Simulation summary

| Compound | Symmetry | Theory | Remark | Result |
|---|---|---|---|---|
| Bi3InS6 | No. 36 | DFT (r2SCAN) | signs depend on the cell's orientation | nonlinear optical coefficient d33 -51.2 pm/V; nonlinear optical coefficient d31 21.1 pm/V; nonlinear optical coefficient d32 15.5 pm/V |
| IrSi3As2 | No. 1 | DFT (r2SCAN) | signs depend on the cell's orientation | nonlinear optical coefficient d32 -8.65 pm/V; nonlinear optical coefficient d23 -8.04 pm/V; nonlinear optical coefficient d31 -3.43 pm/V; nonlinear optical coefficient d22 -0.48 pm/V |
| ordered Mg0.5Zn0.5S | No. 122 | DFT (r2SCAN) | signs depend on the cell's orientation | nonlinear optical coefficient d14 4.55 pm/V |
| YAl7N8 | Cm | DFT (r2SCAN) | signs depend on the cell's orientation | nonlinear optical coefficient d32 3.89 pm/V; nonlinear optical coefficient d33 -2.89 pm/V; nonlinear optical coefficient d13 -2.21 pm/V; nonlinear optical coefficient d12 -2.12 pm/V; nonlinear optical coefficient d31 -0.48 pm/V; nonlinear optical coefficient d11 -0.19 pm/V |
| Ba3Sb2P | P-62m | DFT (r2SCAN) | signs depend on the cell's orientation | nonlinear optical coefficient d11 -17.7 pm/V |
| cesium neodymium tetraphosphate (CsNdP4O12) | No. 4 | DFT (r2SCAN) | signs depend on the cell's orientation | nonlinear optical coefficient d22 -0.46 pm/V; nonlinear optical coefficient d23 0.10 pm/V; nonlinear optical coefficient d16 -0.05 pm/V; nonlinear optical coefficient d14 0.00 pm/V |
| ordered In0.5Al0.5N | No. 33 | DFT (r2SCAN) | signs depend on the cell's orientation | nonlinear optical coefficient d32 -2.28 pm/V; nonlinear optical coefficient d31 1.43 pm/V; nonlinear optical coefficient d33 -0.24 pm/V |
| LuBiO3 | R3c | DFT (r2SCAN) | signs depend on the cell's orientation | nonlinear optical coefficient d31 8.38 pm/V; nonlinear optical coefficient d33 4.45 pm/V; nonlinear optical coefficient d22 4.29 pm/V |
| BaCu2SiSe3S | P1 | DFT (r2SCAN) | signs depend on the cell's orientation | nonlinear optical coefficient d32 2.84 pm/V; nonlinear optical coefficient d23 -2.25 pm/V; nonlinear optical coefficient d31 1.34 pm/V; nonlinear optical coefficient d33 -1.20 pm/V |
| C9H17NO6 | P21 | DFT (r2SCAN) | signs depend on the cell's orientation | nonlinear optical coefficient d23 -0.35 pm/V; nonlinear optical coefficient d16 0.19 pm/V; nonlinear optical coefficient d14 0.10 pm/V; nonlinear optical coefficient d22 0.02 pm/V |
| Ag2ZnSiS4 | Pmn21 | DFT (r2SCAN) | signs depend on the cell's orientation | nonlinear optical coefficient d33 14.2 pm/V; nonlinear optical coefficient d32 -5.97 pm/V; nonlinear optical coefficient d31 -1.63 pm/V |
| Ag5PS4Cl2 | No. 38 | DFT (r2SCAN) | signs depend on the cell's orientation | nonlinear optical coefficient d32 -8.06 pm/V; nonlinear optical coefficient d31 4.90 pm/V; nonlinear optical coefficient d33 -0.75 pm/V |
| SrGa2Sb2O7 | No. 155 | DFT (r2SCAN) | signs depend on the cell's orientation | nonlinear optical coefficient d11 -2.97 pm/V |
| GeNF | Cmc21 | DFT (r2SCAN) | signs depend on the cell's orientation | nonlinear optical coefficient d31 -4.48 pm/V; nonlinear optical coefficient d33 -3.76 pm/V; nonlinear optical coefficient d32 0.33 pm/V |
| BaGa12O19 | P63mc | DFT (r2SCAN) | signs depend on the cell's orientation | nonlinear optical coefficient d33 -0.23 pm/V; nonlinear optical coefficient d31 0.03 pm/V |
| ordered Mg0.5Zn0.5Te | No. 160 | DFT (r2SCAN) | signs depend on the cell's orientation | nonlinear optical coefficient d22 -26.8 pm/V; nonlinear optical coefficient d33 26.3 pm/V; nonlinear optical coefficient d31 -15.6 pm/V |
| half-Heusler NbCoSn | - | DFT (r2SCAN) | signs depend on the cell's orientation | nonlinear optical coefficient d14 118 pm/V |
| sulvanite-type copper tantalum sulfide | No. 215 | DFT (r2SCAN) | signs depend on the cell's orientation | nonlinear optical coefficient d14 -6.70 pm/V |
| ordered Mg0.75Cd0.25Te | No. 115 | DFT (r2SCAN) | signs depend on the cell's orientation | nonlinear optical coefficient d31 -18.1 pm/V |
| Cd4BeS5 | I-4 | DFT (r2SCAN) | signs depend on the cell's orientation | nonlinear optical coefficient d14 9.87 pm/V; nonlinear optical coefficient d31 8.06 pm/V |
| Mg2SnGeN4 | Pmn21 | DFT (r2SCAN) | signs depend on the cell's orientation | nonlinear optical coefficient d32 1.14 pm/V; nonlinear optical coefficient d31 0.50 pm/V; nonlinear optical coefficient d33 0.45 pm/V |
| Y3Ga5ZrO14 | No. 150 | DFT (r2SCAN) | signs depend on the cell's orientation | nonlinear optical coefficient d11 -1.93 pm/V |
| lead(II) zirconate (PbZrO3) | No. 32 | DFT (r2SCAN) | signs depend on the cell's orientation | nonlinear optical coefficient d33 -2.22 pm/V; nonlinear optical coefficient d32 -1.87 pm/V; nonlinear optical coefficient d31 -0.96 pm/V |
| Li8TaNb7O24 | R3 | DFT (r2SCAN) | signs depend on the cell's orientation | nonlinear optical coefficient d33 22.3 pm/V; nonlinear optical coefficient d31 6.12 pm/V; nonlinear optical coefficient d22 -0.58 pm/V; nonlinear optical coefficient d11 -0.11 pm/V |